Calculated properties

r2SCAN run on WC-type NbN, isolated Ir impurity (remark: it replaces Nb) finished: ΔH_soln (at solute saturation) = 3.52 eV, ΔV = 0.4 Å³ per solute atom
r2SCAN run on Fe₂MnAl (No. 107), isolated Sn impurity (remark: it replaces Al) finished: ΔH_soln (at solute saturation) = 0.60 eV, ΔV = 8.9 Å³ per solute atom
r2SCAN run on TiCoSi (No. 62), isolated S impurity (remark: it replaces Si) finished: ΔH_soln (at solute saturation) = 0.91 eV, ΔV = -3.7 Å³ per solute atom
r2SCAN run on BaIn₄ (No. 139), isolated Sn impurity (remark: it replaces In) finished: ΔH_soln (at solute saturation) = 0.07 eV, ΔV = 4.0 Å³ per solute atom
r2SCAN run on fluorite-type CoSi₂ (No. 225), dilute boron substitutional on silicon finished: ΔH_soln (at solute saturation) = 1.85 eV, ΔV = -5.7 Å³ per solute atom
r2SCAN run on CaZn₂ (No. 194), isolated Sn impurity (remark: it replaces Zn) finished: ΔH_soln (at solute saturation) = 0.63 eV, ΔV = 10.8 Å³ per solute atom
r2SCAN run on alpha-MoB, isolated Sb impurity (remark: it replaces Mo) finished: ΔH_soln (at solute saturation) = 5.37 eV, ΔV = 5.7 Å³ per solute atom
r2SCAN run on ThRh₂Ge₂ (No. 139), isolated P impurity (remark: it replaces Ge) finished: ΔH_soln (at solute saturation) = 0.37 eV, ΔV = -4.2 Å³ per solute atom
r2SCAN run on Zr₂TaRu₅Si₂ (No. 127), isolated P impurity (remark: it replaces Si) finished: ΔH_soln (at solute saturation) = 0.48 eV, ΔV = -0.5 Å³ per solute atom
r2SCAN run on Ru2Si (Pnma), dilute Ga solute (remark: it replaces Si) finished: ΔH_soln (at solute saturation) = 0.83 eV, ΔV = 2.3 Å³ per solute atom